r2SCAN+U predicts that Ag₃Mn(PO₄)₂ [P1̄] has an effective mass of electrons at an angle of 23° to the crystallographic a axis of 8.2 m0, an electron effective mass at 4° from [011] of 11 m0 and an effective mass of electrons (28° from the normal to the a–c plane) of 49 m0. r2SCAN+U gives Ti3NbV2(PO4)6 [R3] an electron effective mass along c of 30 m0. r2SCAN+rVV10 predicts that CsNi₂Se₃ [P3̄m1] has an electron effective mass in the ab plane of 0.43 m0 and an electron effective mass along c of 35 m0. r2SCAN+rVV10 gives C7H6BNO2 [P21/c] an effective mass of electrons at an angle of 9° to the crystallographic a axis of 2.5 m0, an effective electron mass at 9° to the ab-plane normal of 6.7 m0 and an effective mass of electrons along the crystallographic b axis of 8.9 m0. r2SCAN gives Rb₂B₁₀O₁₄(OH)₄·H₂O [P1̄] an effective mass of electrons at an angle of 14° to the crystallographic a axis of 0.53 m0, an electron effective mass m_e* (14° off the b-axis) of 0.56 m0 and an effective electron mass at 5° to the ab-plane normal of 0.64 m0. r2SCAN predicts that La₃Tc₂O₁₀ [C2/m] has an effective mass of electrons along the crystallographic b axis of 2.1 m0, an a-axis electron effective mass of 3.5 m0 and an effective mass of electrons along the ab-plane normal of 30 m0. r2SCAN+U+rVV10 gives TlCrSnCl₆ [P312] an electron effective mass in the ab plane of 4.4 m0 and an electron effective mass along c of 4.0 m0. r2SCAN predicts that Pd₂PoO₄ [I4₁/a] has an electron effective mass in the ab plane of 2.2 m0 and an electron effective mass along c of 1.3 m0. r2SCAN+rVV10 gives C₁₈H₁₄BrN₃O₂S [P1̄] an electron effective mass at 14° from [101] of 3.5 m0 and an electron effective mass at 29° from the normal to the bc plane of 7.1 m0. r2SCAN+rVV10 gives LaAuS₂ [C2/m] a m_e* along [101] of 0.18 m0, an effective mass of electrons along the crystallographic b axis of 0.90 m0 and an electron effective mass at 4° from [101̄] of 1.7 m0. r2SCAN+rVV10 predicts that Ca₂HgBr₆ [C2/m] has an effective mass of electrons along the crystallographic b axis of 0.40 m0, an effective mass of electrons at an angle of 16° to the crystallographic a axis of 0.47 m0 and an effective electron mass at 16° to the ab-plane normal of 0.56 m0. r2SCAN+rVV10 predicts that FrTlCl₂ [R3̄m] has an electron effective mass in the ab plane of 0.44 m0 and an electron effective mass along c of 0.50 m0. r2SCAN+rVV10 gives HgBeTe₂ [Pna2₁] an effective mass of electrons along the crystallographic b axis of 0.18 m0, an a-axis electron effective mass of 0.39 m0 and an electron effective mass along c of 0.81 m0. r2SCAN gives K2IrBr2F4 [C2/m] an effective mass of electrons along the crystallographic b axis of 20 m0. r2SCAN+rVV10 predicts that La₅AgTe₈ [I4̄] has an electron effective mass in the ab plane of 0.56 m0 and an electron effective mass along c of 1.2 m0. r2SCAN+U predicts that Ba₃Ti₂VO₈ [P3̄m1] has an electron effective mass in the ab plane of 3.2 m0 and an electron effective mass along c of 11 m0.